When ordered Cd0.5Hg0.5Se0.5Te0.5 (space group R3m) is calculated with DFT (PBEsol), the lowest zone-centre optic mode frequency (negative when imaginary) is 24.84 cm⁻¹, the mean coefficient of linear thermal expansion at T = 300 K is 4.609 ×10⁻⁶ K⁻¹, the thermodynamic Grüneisen parameter γth at 300 K is 0.494, the Cp at 300 K is 48.74 J/(mol K) and the entropy at 298.15 K is 96.54 J/(mol K).
When In3AlP4 (space group P-4m2) is calculated with DFT (PBEsol), the lowest zone-centre optic mode frequency (negative when imaginary) is 57.81 cm⁻¹, the mean coefficient of linear thermal expansion at T = 300 K is 4.103 ×10⁻⁶ K⁻¹, the thermodynamic Grüneisen parameter γth at 300 K is 0.573, the Cp at 300 K is 177.68 J/(mol K) and the entropy at 298.15 K is 235.92 J/(mol K).